DFT results

We ran DFT-r2SCAN on AlTi2HfN (space group No. 63) and found that its number of 2p electrons per nitrogen atom in filled states is 4.1 and its occupied N 2p band centre relative to EF is -5.23 eV.

We ran DFT-r2SCAN on Ga2CoMn3V2 (space group No. 160) and found that its number of 4s electrons per gallium atom in filled states is 1.3, its occupied Ga 4s band centre relative to EF is -7.76 eV, its number of 4p electrons per gallium atom in filled states is 3.0 and its occupied Ga 4p band centre relative to EF is -3.57 eV.

We ran DFT-r2SCAN on Al2NbTi (space group No. 119) and found that its number of 3d electrons per titanium atom in filled states is 2.9, its occupied Ti 3d band centre relative to EF is -1.62 eV, its number of 4d electrons per niobium atom in filled states is 4.5, its occupied Nb 4d band centre relative to EF is -2.07 eV, its number of 3p electrons per aluminum atom in filled states is 2.2 and its occupied Al 3p band centre relative to EF is -3.08 eV.

When CoY6Te5 (space group No. 12) is calculated with r2SCAN+rVV10, the number of 4d electrons per yttrium atom in filled states is 2.1, the occupied Y 4d band centre relative to EF is -2.64 eV, the number of 3d electrons per cobalt atom in filled states is 7.8, the occupied Co 3d band centre relative to EF is -1.84 eV, the number of 5s electrons per tellurium atom in filled states is 1.7 and the occupied Te 5s band centre relative to EF is -12.28 eV.

When Cu2Ag5F12 (space group No. 8) is calculated with r2SCAN+U, the number of 4d electrons per silver atom in filled states is 9.6, the occupied Ag 4d band centre relative to EF is -1.74 eV, the number of 3d electrons per copper atom in filled states is 9.1, the occupied Cu 3d band centre relative to EF is -3.65 eV, the number of 2p electrons per fluorine atom in filled states is 5.7 and the occupied F 2p band centre relative to EF is -3.80 eV.

We ran r2SCAN+rVV10 on C15H11AgCl3N5O3 (space group No. 2) and found that its number of 2p electrons per nitrogen atom in filled states is 2.8, its mean energy of the filled nitrogen 2p states measured from the valence band edge is -5.25 eV, its number of 1s electrons per hydrogen atom in filled states is 0.7, its mean energy of the filled hydrogen 1s states measured from the valence band edge is -6.57 eV, its number of 3p electrons per chlorine atom in filled states is 5.1 and its mean energy of the filled chlorine 3p states measured from the valence band edge is -3.77 eV.

When AlTi5Sb3 (space group No. 193) is calculated with DFT-r2SCAN, the number of 3d electrons per titanium atom in filled states is 3.1, the occupied Ti 3d band centre relative to EF is -1.77 eV, the number of 3p electrons per aluminum atom in filled states is 2.3, the occupied Al 3p band centre relative to EF is -3.35 eV, the number of 5s electrons per antimony atom in filled states is 1.5 and the occupied Sb 5s band centre relative to EF is -10.56 eV.

We ran DFT-r2SCAN on GaPt4Ti5 (space group No. 123) and found that its number of 3d electrons per titanium atom in filled states is 2.9, its occupied Ti 3d band centre relative to EF is -2.10 eV, its number of 5d electrons per platinum atom in filled states is 8.9, its occupied Pt 5d band centre relative to EF is -4.20 eV, its number of 4s electrons per gallium atom in filled states is 1.1 and its occupied Ga 4s band centre relative to EF is -6.98 eV.

We ran r2SCAN+rVV10 on C8H24Ge4MnN2S10 (space group No. 82) and found that its number of 4s electrons per germanium atom in filled states is 1.2, its mean energy of the filled germanium 4s states measured from the valence band edge is -10.53 eV, its number of 4p electrons per germanium atom in filled states is 1.5, its mean energy of the filled germanium 4p states measured from the valence band edge is -4.18 eV, its number of 2p electrons per carbon atom in filled states is 3.1 and its mean energy of the filled carbon 2p states measured from the valence band edge is -6.36 eV.

We ran DFT-r2SCAN on Yb2Se3O12 (space group No. 14) and found that its number of 5d electrons per ytterbium atom in filled states is 1.1, its mean energy of the filled ytterbium 5d states measured from the valence band edge is -3.37 eV, its number of 4f electrons per ytterbium atom in filled states is 13, its mean energy of the filled ytterbium 4f states measured from the valence band edge is -1.23 eV, its number of 4p electrons per selenium atom in filled states is 1.4 and its mean energy of the filled selenium 4p states measured from the valence band edge is -5.67 eV.

When NH4HCO3 (space group Pccn) is calculated with r2SCAN+rVV10, the number of 2p electrons per nitrogen atom in filled states is 4.2 and the mean energy of the filled nitrogen 2p states measured from the valence band edge is -6.64 eV.

We ran r2SCAN+rVV10 on tricalcium diantimonide (space group No. 62) and found that its number of 5s electrons per antimony atom in filled states is 1.8, its mean energy of the filled antimony 5s states measured from the valence band edge is -8.17 eV, its number of 5p electrons per antimony atom in filled states is 5.0 and its mean energy of the filled antimony 5p states measured from the valence band edge is -1.25 eV.